Computed values

Ba3Ge2N2 [P21/m]
functional: r2SCAN+rVV10
B<sub>0</sub>: 47 GPa

Au<sub>2</sub>PdIn [P4/mmm]
functional: r2SCAN
B<sub>0</sub>: 142 GPa